First-principles data

Compound, Space group, Case, Theory, Remark, Result
Ca5N8Pu3, "R-3m, #166", -, DFT-r2SCAN, -, density of states at the Fermi level 0.15 per eV per atom
TeSeO, P21/m, "(100) surface, ending in Se over O", r2SCAN+rVV10, -, "calculated Eg,surf 1.51 eV"
O8P2SrVZn, "P-1, #2", -, r2SCAN+U, -, effective mass of holes in a direction inclined at 2° to [110] 38 mₑ
O6RuSr2Tm, "P21/c, #14", -, r2SCAN and HSE06, -, frequency of the strongest IR mode 538 cm-1; intensity of the strongest IR band 2170 km/mol; total infrared absorption intensity 12190 km/mol; highest longitudinal-optic (LO) polar mode frequency 740 cm-1
SrCoO3, P63/mmc, -, r2SCAN+U, -, calculated direct band gap 1.43 eV
Al3Ni2Y, "P6/mmm, #191", "neutral V_Al center (site 1 of 2), supercell of 36 atoms", DFT-HSE06, -, density of electronic states g(E) within roughly 0.4 eV on either side of the Fermi level 0.368 states/eV per atom
O7Sr2V2, "C2/m, #12", "v_O center, 2c site (0, 0, 0.5)", DFT-HSE06, further charges may be stable, (2+/+) double donor level above the valence band 3.65 eV; (2+/+) double donor level below the conduction band 1.25 eV; (+/0) donor level above the valence band 4.26 eV; (+/0) donor level below the conduction band 0.63 eV
AgS4Sn2Y, "P2/m, #10", "(10-1) surface plane, half a plane of AgSn termination above S, from the bulk band edges", DFT-r2SCAN, -, VBM depth below vacuum 4.7 eV